With PET-OMat-S (machine-learned potential), we obtain for Ga2Hf6Ni (space group P-62m) a cell volume V of 174.3 Å³ and a number of formula units Z of 1. Calculations on GeTa7 (space group Pm-3) with r2SCAN+rVV10 yield a cell volume V (Z = 1) of 140.8 Å³. Calculations on Cu2Se4SiZn (space group P1) with HSE06 yield a cell volume V (Z = 2) of 344.5 Å³ and a volume per atom of 21.53 Å³. Calculations on Ca3Au4Ge2 (space group C2/m) with PET-OMAD-S (machine-learned potential) yield a cell volume V of 382.8 Å³ and a number of formula units Z of 2. Calculations on AsIn with r2SCANh yield a cell volume V of 225.9 Å³ and a number of atoms in the cell of 8. Calculations on Ni2Pd2Si3Sn (space group Pm) with PBE yield a cell volume V of 119.7 Å³ and a number of atoms in the cell of 8. Calculations on In2O (space group Pn-3m) with MACE-MPA-0 (machine-learned potential) yield a cell volume V of 133.3 Å³, a number of atoms in the cell of 6 and a volume per atom of 22.22 Å³. Calculations on tetragonal AgO with PBEsol yield a cell volume V of 423.0 Å³, a number of atoms in the cell of 32 and a volume per atom of 13.22 Å³.